First-principles data

## Cu4Au3Al [P4/mmm]
r2SCAN meta-GGA results
hull distance: 30 meV/atom
cohesive energy E_c: 3.80 eV per atom
density of states at the Fermi energy: 0.27 per eV per atom
γ_band: 5.20 mJ/(mol K²)
D_calc: 12.86 g/cc
formation energy per atom including spin-orbit coupling: -0.131 eV per atom

## Nb₅Ge₃B [No. 193]
r2SCAN meta-GGA results
vibrational entropy at 50 K: 12.6 J/(mol K)
vibrational entropy at 100 K: 63.9 J/(mol K)
vibrational entropy at 200 K: 166.5 J/(mol K)
vibrational entropy at 298 K: 243.0 J/(mol K)
vibrational entropy at 600 K: 389.7 J/(mol K)
vibrational entropy at 1000 K: 502.2 J/(mol K)

## Ca₃AuSb₂ [No. 62]
r2SCAN+rVV10 results
hull distance: 70 meV/atom
cohesive energy E_c: 3.70 eV per atom
density of states at the Fermi energy: 0.29 per eV per atom
γ_band: 4.08 mJ/(mol K²)
D_calc: 5.49 g/cc
formation energy per atom including spin-orbit coupling: -1.034 eV per atom

## CoCu [No. 221]
PBEsol+DMFT results
electronic specific-heat coefficient γ: 45.74 mJ/(mol K²)

## Mo₂SnS₆ [No. 164]
PBEsol+DMFT results
electronic specific-heat coefficient γ: 6.282 mJ/(mol K²)

## RbTaTeO6 [Imma]
r2SCAN, harmonic results
upper-to-lower edge frequency ratio of the lowest phonon band gap (r2SCAN, 1 if no gap): 1.1
zero-point energy (ZPE) calculated with r2SCAN: 66.6 meV/atom
DFT (r2SCAN) vibrational entropy at T = 298 K: 207.9 J/(mol K)

## ScPd₄Sn [No. 12]
r2SCAN meta-GGA results
hull distance: 49 meV/atom
cohesive energy E_c: 4.66 eV per atom
density of states at the Fermi energy: 0.48 per eV per atom
γ_band: 6.78 mJ/(mol K²)
D_calc: 9.88 g/cc
formation energy per atom including spin-orbit coupling: -0.704 eV per atom

## HfCoIrZn [No. 216]
r2SCAN meta-GGA results
hull distance: 85 meV/atom
cohesive energy E_c: 5.45 eV per atom
density of states at the Fermi energy: 0.32 per eV per atom
γ_band: 3.00 mJ/(mol K²)
D_calc: 13.99 g/cc
formation energy per atom including spin-orbit coupling: -0.533 eV per atom

## orthorhombic perovskite CaVO₃, element: O
PBEsol, harmonic, at constant volume results
constant-volume heat capacity at 298 K (PBEsol, harmonic approximation): 96.5 J/(mol K)

## Ba₂FeInO₅ [No. 74]
r2SCAN+U results
isochoric heat capacity C_V at T = 50 K: 46.8 J/(mol K)
isochoric heat capacity C_V at T = 100 K: 105.3 J/(mol K)
isochoric heat capacity C_V at T = 200 K: 163.8 J/(mol K)
isochoric heat capacity C_V at T = 298 K: 189.0 J/(mol K)
isochoric heat capacity C_V at T = 600 K: 214.2 J/(mol K)
isochoric heat capacity C_V at T = 1000 K: 220.5 J/(mol K)

## Mg2Ir [Cmcm]
r2SCAN meta-GGA results
hull distance: 20 meV/atom
cohesive energy E_c: 3.86 eV per atom
density of states at the Fermi energy: 0.27 per eV per atom
γ_band: 1.89 mJ/(mol K²)
D_calc: 8.30 g/cc
formation energy per atom including spin-orbit coupling: -0.327 eV per atom

## Ba₂Pd₂As [No. 12]
r2SCAN+rVV10 results
hull distance: 144 meV/atom
cohesive energy E_c: 4.09 eV per atom
density of states at the Fermi energy: 0.44 per eV per atom
γ_band: 5.15 mJ/(mol K²)
D_calc: 6.61 g/cc

## BaCoGa [P21/m]
r2SCAN+rVV10 results
hull distance: 167 meV/atom
cohesive energy E_c: 3.58 eV per atom
density of states at the Fermi energy: 0.47 per eV per atom
γ_band: 3.33 mJ/(mol K²)
D_calc: 5.04 g/cc

## Sc₂CoIn [No. 123], -1.5% biaxial strain in (100), no Poisson relaxation
PBEsol+DMFT results
electronic specific-heat coefficient γ: 12.232 mJ/(mol K²)

## NbS₂ [No. 166]
PBEsol+DMFT results
electronic specific-heat coefficient γ: 5.190 mJ/(mol K²)
measured: NbS2 (phase not stated): Sommerfeld coefficient 10.71 mJ/(mol K²)

## Zr₄CuGa [No. 124]
r2SCAN meta-GGA results
hull distance: 30 meV/atom
cohesive energy E_c: 5.21 eV per atom
density of states at the Fermi energy: 0.98 per eV per atom
γ_band: 13.86 mJ/(mol K²)
D_calc: 6.96 g/cc